Simulation summary

compound	space group	method	result
BeLi$_{2}$S$_{4}$Si	P$\bar{4}$2c	r2SCAN	unit cell volume (16 atoms) 281.8 Å³
LiAgZnGeS4	Pc	HSE06	unit cell volume (Z = 2) 334.9 Å³; volume per atom 20.93 Å³
spinel MgNi$_{2}$O$_{4}$	-	PBE	unit cell volume (56 atoms) 569.8 Å³; volume per atom 10.17 Å³
CHf$_{6}$N$_{5}$	C2/m	r2SCAN	unit cell volume 279.5 Å³; number of atoms in the cell 24; volume per atom 11.65 Å³
Co4Pt5Cu	P4/mmm	r2SCAN	unit cell volume 133.7 Å³; number of formula units Z 1
CSbTa$_{6}$	R$\bar{3}$	TM	unit cell volume (hexagonal axes) 402.5 Å³; number of atoms in the cell 24
molybdic anhydride	Pa$\bar{3}$	r2SCAN+U	unit cell volume 453.1 Å³; number of formula units Z 8
ordered InP$_{0.5}$Sb$_{0.5}$	P3m1	PBEsol	unit cell volume (4 atoms) 119.3 Å³
O$_{12}$Pu$_{2}$S$_{3}$	C2/c	r2SCAN+U	unit cell volume (68 atoms) 1259 Å³; volume per atom 18.52 Å³
AlAuS$_{3}$	Cc	PBEsol	unit cell volume 388.3 Å³; number of atoms in the cell 20
CaGa2Te4	Cccm	r2SCAN+rVV10	unit cell volume (Z = 4) 870.5 Å³
layered perovskite Sr2MoO4	I4/mmm	PBEsol	unit cell volume 193.4 Å³; number of formula units Z 2; volume per atom 13.81 Å³